Computed values

r2SCAN+U gives trigonal MnGeTeO$_{6}$ (No. 149) a conventional cell volume of 102.1 Å³, a number of atoms in the cell of 9 and a volume per atom of 11.35 Å³. HSE06 hybrid DFT predicts that chalcopyrite AgGaS2 (I-42d) has a unit cell volume (Z = 4) of 347.6 Å³. DFT-LDA gives orthorhombic Ni$_{2}$Si a cell volume V (Z = 4) of 123.8 Å³. r2SCAN meta-GGA predicts that tetragonal CsMn$_{6}$Ir$_{4}$As$_{2}$ (No. 139) has a cell volume V of 464.1 Å³ and a number of formula units Z of 2. r2SCAN meta-GGA gives K2YHfS4 (P2/m) a volume of the unit cell (8 atoms) of 190.7 Å³. SevenNet-l3i5 (machine-learned potential) predicts that HfZr3Se8 (Pmmm) has a volume of the conventional unit cell (12 atoms) of 283.0 Å³. r2SCAN+rVV10 predicts that RaThBi2 (R-3m) has a volume of the unit cell (hexagonal axes) of 488.8 Å³ and a number of atoms in the cell of 12. r2SCAN meta-GGA gives cubic Cs$_{2}$Ti$_{2}$O$_{5}$ (No. 215) a volume of the conventional unit cell (Z = 2) of 416.7 Å³. vdW-DF2 predicts that stannite Cu$_{2}$ZnGeSe$_{4}$ has a cell volume (Z = 2) of 400.6 Å³. DFT-LDA gives trigonal SnGe$_{3}$ (No. 156) a unit cell volume of 196.2 Å³ and a number of formula units Z of 2. DFT-LDA predicts that AlB2N3 (Imm2) has a unit cell volume (Z = 2) of 85.26 Å³ and a volume per atom of 7.105 Å³. DFT-LDA predicts that cubic Pb$_{31}$VSe$_{32}$ (No. 221) has a unit cell volume (Z = 1) of 1743 Å³. MACE-MPA-0 (machine-learned potential) gives Y4AgHg2Ga (R-3m) a conventional cell volume (hexagonal axes, Z = 3) of 594.4 Å³ and a volume per atom of 24.77 Å³. HSE06 hybrid DFT predicts that rhombohedral Sc$_{2}$PbTiO$_{6}$ (No. 146) has a unit cell volume (hexagonal axes) of 371.8 Å³ and a number of atoms in the cell of 30. r2SCAN+rVV10 gives KCaBi (Pnma) a cell volume V of 446.6 Å³ and a number of formula units Z of 4. SevenNet-l3i5 (machine-learned potential) gives Pu2SOF2 (P-4m2) a unit cell volume (Z = 1) of 100.1 Å³.